Task: estimate the PBE result for orthorhombic silver aluminate.
Answer: volume of the conventional unit cell 210.7 Å³, number of formula units Z 4 and volume per atom 13.17 Å³

Task: estimate the PBE+D3(BJ) result for In2O2ClBr [Pmm2].
Answer: cell volume (6 atoms) 124.7 Å³

Task: estimate the PBEsol result for Ag5Mn2Sb [I4mm].
Answer: unit cell volume (16 atoms) 273.1 Å³

Q: What does B1WC give for Y2ZnTiO6 [R-3]?
A: The unit-cell volume (hexagonal axes, 30 atoms) is 341.1 Å³ and the volume per atom is 11.37 Å³.

Q: What does r2SCAN give for RbTiO2 [I-42d]?
A: The unit cell volume (16 atoms) is 276.8 Å³.

Task: estimate the PBEsol result for SnBiSbTe4 [I-4m2].
Answer: cell volume 470.2 Å³ and number of formula units Z 2

Task: estimate the r2SCAN result for AgSbSe [Pnma].
Answer: unit cell volume (12 atoms) 354.5 Å³ and volume per atom 29.54 Å³

Task: estimate the r2SCAN result for MnP-type molybdenum monoarsenide [Pnma].
Answer: unit cell volume 130.2 Å³ and number of atoms in the cell 8

Q: What does r2SCAN give for V4GaC3 [P63/mmc]?
A: The cell volume V (Z = 2) is 165.3 Å³ and the volume per atom is 10.33 Å³.

Task: estimate the r2SCAN result for Ba2AgIn7 [P-4m2].
Answer: conventional cell volume 293.4 Å³ and number of formula units Z 1

Q: What does PET-MAD-S 1.6 (machine-learned potential) give for Zn5S3Se2 [R3m]?
A: The unit cell volume (hexagonal axes, 30 atoms) is 624.7 Å³ and the volume per atom is 20.82 Å³.

Task: estimate the PET-MAD-S 1.6 (machine-learned potential) result for LiAgLu2Te4 [P2/m].
Answer: cell volume (Z = 1) 221.4 Å³ and volume per atom 27.68 Å³

Q: What does PET-OMAD-S (machine-learned potential) give for indium bismuthide [Fm-3m]?
A: The volume of the conventional unit cell is 237.4 Å³ and the number of formula units Z is 4.

Q: What does PET-OMat-S (machine-learned potential) give for Cs2KSbF6 [Fm-3m]?
A: The unit cell volume (40 atoms) is 897.2 Å³ and the volume per atom is 22.43 Å³.

Q: What does PBE+U give for TiSi2O6 [C222]?
A: The unit cell volume is 288.5 Å³ and the number of formula units Z is 2.

Task: estimate the PBEsol result for B2 CaTl.
Answer: unit-cell volume (Z = 1) 55.47 Å³